Computed values

alpha-Ti$_{3}$AlC$_{2}$ by HSE06+SOC -> intrinsic electrical conductivity divided by the relaxation time at 300 K 260 ×10¹⁸ per Ω m s, intrinsic electrical conductivity divided by the relaxation time at 600 K 270 ×10¹⁸ per Ω m s, intrinsic electrical conductivity divided by the relaxation time at 900 K 280 ×10¹⁸ per Ω m s